r2SCAN + SOC predicts that V2RhPd (P4/mmm) has a mL(V) with spins along the c direction of -0.010 μ_B and a V orbital moment for magnetization along the a axis of -0.007 μ_B.

r2SCAN + SOC predicts that NiPd3Cu4 (P4/mmm) has a mL(Ni) with spins along the c direction of 0.065 μ_B and a Ni orbital moment for magnetization along the a axis of 0.062 μ_B.

r2SCAN + SOC gives HfCo2P2 (I4/mmm) a mL(Co) with spins along the c direction of 0.029 μ_B.

r2SCAN + SOC predicts that Nb2Fe3Ni (P6_3/mmc) has a mL(Nb) with spins along the c direction of -0.011 μ_B and a Nb orbital moment for magnetization along the a axis of -0.007 μ_B.

r2SCAN + SOC predicts that Ti2MnPtC (P4/mmm) has a mL(Pt) with spins along the c direction of 0.033 μ_B and a Pt orbital moment for magnetization along the a axis of 0.027 μ_B.

r2SCAN + SOC gives Mo2Fe (I4/mcm) a mL(Fe) with spins along the c direction of 0.049 μ_B.

r2SCAN + SOC predicts that Hf2V3Fe (P63/mmc) has a mL(Fe) with spins along the c direction of 0.049 μ_B and a Fe orbital moment for magnetization along the a axis of 0.030 μ_B.

r2SCAN + SOC predicts that Fe2CoPdN (P4/mmm) has a mL(Co) with spins along the c direction of 0.070 μ_B, a mL(N) with spins along the c direction of 0.003 μ_B and a Co orbital moment for magnetization along the a axis of 0.058 μ_B.

r2SCAN + SOC predicts that Hf6Zr2Fe (P-62m) has a Fe orbital moment for magnetization along [120] of 0.038 μ_B and a mL(Fe) with spins along the c direction of 0.028 μ_B.

r2SCAN + SOC predicts that Hf2Co3Ni4 (Fmmm) has a mL(Hf) with spins along the c direction of -0.006 μ_B, a mL(Ni) with spins along the c direction of 0.005 μ_B and a Ni orbital moment for magnetization along the a axis of 0.010 μ_B.

r2SCAN + SOC gives Zr2V2Co15 (R-3m) a mL(Zr) with spins along the c direction of -0.020 μ_B.

r2SCAN + SOC predicts that LaNi4Ag (F-43m) has a La orbital moment for magnetization along the a axis of -0.004 μ_B and a Ni orbital moment for magnetization along the a axis of 0.039 μ_B.